Computed values

Crystal & Space group & Method & Remark & Result \\
\hline
Au$_{2}$Cu & I4/mmm & optB88-vdW & doubtful: it relaxed to a cell whose proportions differ from the given one's by over 8% & unit cell volume (6 atoms) 97.66 Å³ \\
GaCeO3 & R-3c & SevenNet-l3i5 (machine-learned potential) & - & unit cell volume (hexagonal axes) 359.6 Å³; number of formula units Z 6 \\